Calculated properties

[r²SCAN+U] strontium yttrium plutonium oxide (SrYPuO6) (P-31c, No. 163): volume = 16.1 Å3/atom
[PBEsol] Zr4MoIr3 intermetallic (I4/mmm, No. 139): volume = 17.4 Å3/atom
[HSEsol] magnesium ruthenium phosphide (Mg2Ru2P) (P4/mbm, No. 127): volume = 15.2 Å3/atom
[r2SCAN] gallium sulfide (Ga7S10) (R32, No. 155): volume = 22.6 Å3/atom
[PET-OMat-S (machine-learned potential)] Sc2CuC2 (C2/m), -1% uniaxial strain along [001] (remark: doubtful: it relaxed to a cell whose proportions differ from the given one's by over 8%): volume = 13.5 Å3/atom
[r2SCAN] Sr5Pd2Ag2 (Cmce): volume = 31.2 Å3/atom
[r2SCAN] hafnium germanide (HfGe) (Pnma, No. 62), without spin polarization: volume = 18.1 Å3/atom
[rev-vdW-DF2] As2Ba3N8O6P4 (P-1, No. 2), uniaxial strain ε = +2.4% along [001]: volume = 14.2 Å3/atom